formula & space group & theory & result \\
\hline
SnSi$_2$ & I4$_1$/amd & SOGGA11 & unit-cell volume 293.5 Å³; number of atoms in the cell 12 \\
spinel magnesium indium selenide & - & AM05 & unit-cell volume (Z = 8) 1451 Å³ \\
Ag$_2$SiTe$_3$ & Cmc2$_1$ & SevenNet-0 (machine-learned potential) & cell volume V (Z = 4) 751.1 Å³ \\
zinc blende beryllium monosulfide & F-43m & SevenNet-0+D3(BJ) (machine-learned potential) & volume of the unit cell 112.1 Å³; number of atoms in the cell 8 \\
NaAuCdSiS2Se2 & P1 & r²SCAN+D3(BJ) & unit cell volume (Z = 1) 189.6 Å³ \\
Zn4SSeTe2 & I-42m & Stillinger-Weber (force field) & unit cell volume 398.7 Å³; number of formula units Z 2 \\
RbLiIrCl$_6$ & P-31m & PET-OMat-S (machine-learned potential) & unit cell volume 505.6 Å³; number of formula units Z 2 \\
Ge5Te6 & R-3m & r²SCAN+rVV10 & unit cell volume (hexagonal axes, 33 atoms) 891.3 Å³; volume per atom 27.01 Å³ \\